Calculated properties

compound	symmetry	method	result
Y8Ge5Bi	I-4	r2SCAN meta-GGA	worst-axis resistivity scaling figure of merit ρ0 × λ 68.8 ×10⁻¹⁶ Ω m²; transport spin polarization 65 %
Ca₂Sc₃Bi₄	No. 14	r²SCAN+rVV10	worst-axis resistivity scaling figure of merit ρ0 × λ 101 ×10⁻¹⁶ Ω m²; transport spin polarization 91 %
Ca₃Zn₆Ga₅	No. 59	r2SCAN meta-GGA	worst-axis resistivity scaling figure of merit ρ0 × λ 27.3 ×10⁻¹⁶ Ω m²
CdBiSb	No. 12	r²SCAN+rVV10	worst-axis resistivity scaling figure of merit ρ0 × λ 14.4 ×10⁻¹⁶ Ω m²
Mg₃NiRh₂	No. 65	r2SCAN meta-GGA	worst-axis resistivity scaling figure of merit ρ0 × λ 14.0 ×10⁻¹⁶ Ω m²
IrGe₂	No. 64	r2SCAN meta-GGA	worst-axis resistivity scaling figure of merit ρ0 × λ 30.0 ×10⁻¹⁶ Ω m²
TiCoPt	No. 63	r2SCAN meta-GGA	worst-axis resistivity scaling figure of merit ρ0 × λ 43.9 ×10⁻¹⁶ Ω m²
CaMg₃Au₂	No. 26	r2SCAN meta-GGA	worst-axis resistivity scaling figure of merit ρ0 × λ 16.6 ×10⁻¹⁶ Ω m²
ScCu₄Zn₈	No. 139	r2SCAN meta-GGA	worst-axis resistivity scaling figure of merit ρ0 × λ 13.0 ×10⁻¹⁶ Ω m²
TaW₂	No. 139	r2SCAN meta-GGA	worst-axis resistivity scaling figure of merit ρ0 × λ 12.3 ×10⁻¹⁶ Ω m²
Hf3Ni2Pt2As4	Pm	r2SCAN meta-GGA	worst-axis resistivity scaling figure of merit ρ0 × λ 174 ×10⁻¹⁶ Ω m²
Zr₆CrSn₂	No. 189	r2SCAN meta-GGA	worst-axis resistivity scaling figure of merit ρ0 × λ 52.5 ×10⁻¹⁶ Ω m²
ScPt2Al4	Pnma	r2SCAN meta-GGA	worst-axis resistivity scaling figure of merit ρ0 × λ 47.6 ×10⁻¹⁶ Ω m²
MgZr2Ni2	P4/mbm	r2SCAN meta-GGA	worst-axis resistivity scaling figure of merit ρ0 × λ 20.7 ×10⁻¹⁶ Ω m²
Sr₂CuHfSe₅	No. 36	r²SCAN+rVV10	worst-axis resistivity scaling figure of merit ρ0 × λ 263 ×10⁻¹⁶ Ω m²
La2Au2In	P4/mbm	r2SCAN meta-GGA	worst-axis resistivity scaling figure of merit ρ0 × λ 20.0 ×10⁻¹⁶ Ω m²